Calculated properties

crystal	symmetry	functional	result
Zn2CdSTe2	Cm, #8	PET-MAD-S 1.6 (machine-learned potential)	cell volume (12 atoms) 329.1 Å³
beta-molybdenum monoboride	-	PET-MAD-S 1.6 (machine-learned potential)	cell volume 82.52 Å³; number of atoms in the cell 8
SnIn4Te7	Pc, #7	r2SCAN+rVV10	cell volume (Z = 2) 920.4 Å³
IrGdBr6	C2, #5	r2SCAN+rVV10	cell volume (16 atoms) 474.1 Å³
half-Heusler SnPtTi	-	LAK	cell volume 244.7 Å³; number of formula units Z 4
ZrRu5Si4	P4/mmm	CHGNet 0.3.0 (machine-learned potential)	cell volume 137.5 Å³; number of atoms in the cell 10
Zr3CN2	P-3m1, #164	DFT-LDA	cell volume 71.70 Å³; number of formula units Z 1
V6O11F	C2	r2SCAN+U	cell volume (36 atoms) 360.0 Å³
GaIn2B6	R-3m, #166	r2SCAN meta-GGA	cell volume (hexagonal axes) 296.5 Å³; number of atoms in the cell 27
AlLuSc2O6	R-3, #148	PET-OMat-S (machine-learned potential)	cell volume (hexagonal axes) 350.8 Å³; number of atoms in the cell 30; volume per atom 11.69 Å³
Ga2CuTi3	Cmmm, #65	r2SCAN meta-GGA	cell volume (12 atoms) 182.4 Å³
MoTi3N4	P-6m2, #187	HISS+SOC	cell volume 75.88 Å³; number of atoms in the cell 8
Bi2Ba2Sb	Imm2, #44	r2SCAN+rVV10	cell volume 375.4 Å³; number of formula units Z 2
Nb3TiC4	Cmmm, #65	r2SCAN meta-GGA	cell volume 175.8 Å³; number of formula units Z 2
Sc3ZrN	P63/mmc	r2SCAN meta-GGA	cell volume 388.4 Å³; number of formula units Z 4
LaZn3In	Cmme	r2SCAN meta-GGA	cell volume 420.0 Å³; number of atoms in the cell 20